DFT results

At the r2SCAN level, TiNi6Sn (P4/mmm) shows a titanium electric field gradient (V_zz) of 0.79 ×10²¹ V/m², a titanium electric field gradient (EFG) asymmetry parameter of 0.00, a Ti quadrupolar coupling constant C_Q (absolute value) of 4.75 MHz, a highest ν_NQR(Ti) of 1.02 MHz, a tin electric field gradient (V_zz) of 1.81 ×10²¹ V/m² and a tin electric field gradient (EFG) asymmetry parameter of 0.00.